Calculated properties

With r²SCANh, we obtain for monoclinic P₂Te₃O₁₁ (P2₁/c) a formation energy of -1.62 eV/atom. When P2Te3O11 (P21/c) is measured, the formation enthalpy is -2594.4 kJ/mol (298 K). With hybrid DFT (HSE06), we obtain for diffusion of interstitial Ar in tetragonal zirconium silicate (ZrSiO₄) (I4₁/amd) (zircon-type, neutral charge state) (remark: In r2SCAN a form with the displaced host atom further from the guest, or the host further rearranged, lies up to 0.2 eV below the lowest compact form) a migration barrier (along [0 0 1]) of 0.02 eV. With DFT (r2SCAN), we obtain for orthorhombic Sc₂CaTe₄ (Pnma) a bulk modulus of 48 GPa. Calculations on the Nb₆C₅(021) [C2/m]/FeP₂(010) [Pnnm] interface with r²SCAN+rVV10 yield a shortest distance across of 1.77 Å and an interface dipole of -1.73 eV.